Q: What does r2SCAN+rVV10 give for K$_2$GeSe$_3$ (space group P$\bar{1}$)?
A: The bulk modulus B is 18 GPa.

Q: What does DFT (r2SCAN) give for PrNi$_5$ (space group P6/mmm)?
A: The bulk modulus B is 153 GPa.

Q: What does DFT (r2SCAN) give for Ti$_3$NbMn (space group C2/m)?
A: The bulk modulus B is 145 GPa.

Task: estimate the PET-OMat-S (machine-learned potential) result for Ca$_3$MgZn$_2$N$_2$Bi$_2$ (space group Pm) (remark: doubtful: it relaxed to a cell whose proportions differ from the given one's by over 8%).
Answer: bulk modulus B 41 GPa

Task: estimate the DFT (r2SCAN) result for NdNiSi$_2$ (space group Cmcm).
Answer: bulk modulus B 123 GPa

Task: estimate the DFT (r2SCAN) result for Co$_3$In$_2$O$_8$ (space group C2/m).
Answer: bulk modulus B 203 GPa

Task: estimate the SevenNet-l3i5 (machine-learned potential) result for CaLaAg (space group I4mm).
Answer: bulk modulus B 31 GPa

Q: What does DFT (r2SCAN) give for Tl$_2$Pd$_5$Se$_6$ (space group P4$_2$/mnm)?
A: The bulk modulus B is 46 GPa.